Calculated properties

With DFT-HSE06, we obtain for F$_\text{i}$ in Bi$_4$KF$_{13}$ (I-4) a transition level above valence band (+1/-1) of 1.30 eV and a transition level below conduction band (+1/-1) of 5.30 eV.
Calculations on H$_\text{C}$ in B$_4$C (Cm) (site at 0.57 0 0.92, multiplicity 2, Wyckoff letter a) with DFT-HSE06 yield a transition level above valence band (+1/0) of 0.42 eV, a transition level below conduction band (+1/0) of 3.37 eV, a transition level above valence band (0/-1) of 1.00 eV and a transition level below conduction band (0/-1) of 2.79 eV.
With r2SCAN with HSE06 band edges, we obtain for Sr vacancy in SrY2Si3O10 (P-1) a transition level above valence band (+2/+1) of 0.90 eV, a transition level below conduction band (+2/+1) of 5.92 eV, a transition level above valence band (-1/-2) of 1.86 eV and a transition level below conduction band (-1/-2) of 4.95 eV.
Calculations on S$_\text{i}$ in Al$_2$MgS$_4$ (R-3m) with DFT-HSE06 (remark: further charges may be stable) yield a transition level above valence band (0/-2) of 1.88 eV and a transition level below conduction band (0/-2) of 1.10 eV.
Calculations on Li$_\text{i}$ in MgF$_2$ (Pbcn) with DD-RSH-CAM yield a transition level above valence band (+1/0) of 14.10 eV and a transition level below conduction band (+1/0) of 0.25 eV.
Calculations on Mn$_\text{Bi}$ in BiTeI (P2$_1$/m) with DFT-HSE06 yield a transition level above valence band (+1/0) of 0.16 eV, a transition level below conduction band (+1/0) of 1.57 eV, a transition level above valence band (0/-1) of 0.34 eV and a transition level below conduction band (0/-1) of 1.39 eV.
Calculations on Ca$_\text{Ge}$ in triclinic CaGe$_2$O$_5$ (site at 0 0 0, multiplicity 1, Wyckoff letter a) with r2SCAN with HSE06 band edges yield a transition level above valence band (-1/-2) of 2.12 eV and a transition level below conduction band (-1/-2) of 2.50 eV.
Calculations on Ti on Hf's site next to interstitial N in monoclinic HfO2 (P21/c) with DFT-r2SCAN (remark: Ti_Hf–N_i(-3) can rearrange into a lower defect; a lower state of Ti_Hf–N_i(-4) may be missing; Ti_Hf–N_i can rearrange into a lower defect) yield a transition level above valence band (-3/-4) of 4.18 eV.
Calculations on O$_\text{Te}$ in La$_2$O$_2$Te (I4/mmm) with r2SCAN with HSE06 band edges yield a transition level above valence band (+2/0) of 0.59 eV, a transition level below conduction band (+2/0) of 2.18 eV, a transition level above valence band (0/-1) of 2.48 eV and a transition level below conduction band (0/-1) of 0.30 eV.
Calculations on Mg on La's site in LaB3O6 (C2/c) with DD-RSH-CAM (remark: further charges may be stable) yield a transition level above valence band (0/-1) of 2.53 eV and a transition level below conduction band (0/-1) of 7.10 eV.
With DFT-HSE06, we obtain for Sn on As's site in Sr2Zn2As3 (C2/m) (site 4i at 0.43 0 0.38) a transition level above valence band (+1/0) of 0.14 eV, a transition level below conduction band (+1/0) of 0.51 eV, a transition level above valence band (0/-1) of 0.53 eV and a transition level below conduction band (0/-1) of 0.12 eV.
With DD-RSH-CAM, we obtain for N$_\text{O}$ in double perovskite TaScBa$_2$O$_6$ (Fm-3m) a transition level above valence band (+1/0) of 2.33 eV, a transition level below conduction band (+1/0) of 3.51 eV, a transition level above valence band (0/-1) of 2.65 eV and a transition level below conduction band (0/-1) of 3.19 eV.
With r2SCAN+rVV10 with HSE06 band edges, we obtain for Sb$_\text{Se}$ in Rb$_3$GePSe$_7$ (P-1) (Wyckoff 2i, at 0.04 0.93 0.69 in direct coordinates) a transition level above valence band (+1/0) of 0.77 eV, a transition level below conduction band (+1/0) of 1.73 eV, a transition level above valence band (0/-1) of 1.45 eV and a transition level below conduction band (0/-1) of 1.05 eV.
With DFT-HSE06, we obtain for O$_\text{i}$ in Ca$_2$Ge$_7$O$_{16}$ (P-4b2) a transition level above valence band (+2/+1) of 1.00 eV, a transition level below conduction band (+2/+1) of 4.10 eV, a transition level above valence band (+1/0) of 1.73 eV, a transition level below conduction band (+1/0) of 3.37 eV, a transition level above valence band (0/-2) of 3.05 eV and a transition level below conduction band (0/-2) of 2.06 eV.
Calculations on V$_\text{O}$ in Al$_4$BaO$_7$ (Pnma) (Wyckoff 8d, x = 0.11, y = 0.61, z = 0.65) with DFT-HSE06 (remark: further charges may be stable) yield a transition level above valence band (+2/0) of 3.93 eV and a transition level below conduction band (+2/0) of 2.10 eV.
With DD-RSH-CAM, we obtain for Mg$_\text{La}$ in fergusonite NbLaO$_4$ (C2/c) a transition level above valence band (+3/+2) of 1.07 eV and a transition level below conduction band (+3/+2) of 5.51 eV.